Calculated properties

GaRh3O6 in Pc (temperature: 900, bands: hse06, carriers: electrons, doping: 19) was studied in AMSET without the carriers' screening of phonons (r2SCAN's bands fitted to HSE06's, with spin-orbit coupling), where its electron mobility at 900 K (AMSET) equals 3 cm²/Vs, its electron drift mobility along the second-best axis at T = 900 K from AMSET equals 3 cm²/Vs, its polar optical phonon (POP) fraction of intrinsic electron scattering at 900 K equals 73 %, its polar optical phonon scattering rate of electrons in the pure crystal at 900 K equals 161.2 per ps, its μe (n = 10¹⁹ cm⁻³, 900 K, AMSET) equals 3 cm²/Vs and its electron conductivity σn at 900 K (10¹⁹ electrons/cm³, AMSET) equals 4 S/cm.
CuBS2 in I-42d was studied in AMSET without the carriers' screening of phonons (r2SCAN's bands fitted to HSE06's, with spin-orbit coupling), where its electron mobility at 900 K (AMSET) equals 85 cm²/Vs, its (S²σ)_max (n-type, T = 900 K, AMSET) equals 29.6 μW/(cm K²), its Seebeck coefficient calculated with AMSET at 900 K and an electron concentration of 10¹⁹ cm⁻³ equals -342 uV/K, its zT_max (n-type, 900 K, assumed κ_lat) equals 0.96, its electron drift mobility along the second-best axis at T = 900 K from AMSET equals 93 cm²/Vs and its polar optical phonon scattering rate of electrons in the pure crystal at 900 K equals 43.2 per ps.